Simulation summary

Q: What does LDA give for the Zr-Au-Al compound ZrAuAl in F4̄3m, #216?
A: The volume is 19.9 Å³/atom.

Task: estimate the HSE06 result for cobalt aluminum silicide (Co₂AlSi₂) in P3̄m1, #164 (+1.5% (101̄0) biaxial strain, out-of-plane dimension fixed).
Answer: lowest optical phonon at the zone centre (negative if imaginary) 217.4 cm⁻¹

Task: estimate the r²SCAN+rVV10 result for barium silver fluoride (BaAg₂F₅) in C2/m, #12.
Answer: states at the Fermi level per eV per atom of its element (Ag 4d) 0.52, states at the Fermi level per eV per atom of its element (Ba 5d) 0.007 and states at the Fermi level per eV per atom of its element (F 2p) 0.11

Task: estimate the r2SCAN result for Gd₆H₂C₃O in C2/m, #12.
Answer: volume 16.4 Å³/atom

Q: What does HSE06 give for FeRh2In in P4/mmm (at 6 GPa)?
A: The volume is 14.6 Å³/atom.

Q: What does r²SCAN+U give for potassium chromium trifluoride in P4/mmm, #123?
A: The energy above hull is 76 meV/atom and the density is 3.39 g/cm³.

Q: What does r2SCAN give for Fe3Ni2 in R-3m?
A: The interband ε2 (3 eV) is 16 and the interband ε2 (5 eV) is 6.1.

Q: What does r²SCAN+SOC give for p-type transport in perovskite BiO₃Rh (remark: The undoped crystal's own electrons and holes change the coefficient by 10 μV/K or more up to 10¹⁹ per cm³ at 600 K and up to 10²⁰ at 900 K, and the second set's often at heavier doping and lower temperature too. Those values, of which some even have their sign reversed, hang on the gap, and on giving electrons and holes the same relaxation time. r2SCAN usually makes a gap too narrow. HSE06 gives these bands a gap of 1.65 eV)?
A: The Seebeck coefficient at 300 K (doping 1e+18 per cm³) is 684 μV/K, the Seebeck coefficient at 300 K (doping 1e+19 per cm³) is 486 μV/K, the Seebeck coefficient at 300 K (doping 1e+20 per cm³) is 291 μV/K and the Seebeck coefficient at 300 K (doping 1e+21 per cm³) is 117 μV/K.

Task: estimate the r2SCAN result for HgMg₂S₂Se in Cm, #8.
Answer: mean electron mass 0.16 m_e

Task: estimate the r2SCAN result for the Rh-Cu compound Rh₅Cu in P4/mmm, #123.
Answer: reflectance (450 nm) 75 %, reflectance (550 nm) 79 %, reflectance (633 nm) 81 % and reflectance (650 nm) 82 %

Q: What does r2SCAN give for hafnium zirconium phosphide (HfZrP₂) in P3̄m1, #164?
A: The unscreened plasma energy of free electrons is 3.27 eV, the least unscreened plasma energy over polarisations is 2.44 eV, the lowest plasmon is 19.11 eV, the plasmonic quality −ε1/ε2 at 633 nm is 0.13, the sunlight absorbed by an opaque piece is 45 % and the daylight through a 10 nm film is 27 %.

Task: estimate the r²SCAN+rVV10 result for C32H32CuN2O10 in P-1.
Answer: distance to the next valence band of its spin 0.77 eV and distance to the valence top of the other spin 0.57 eV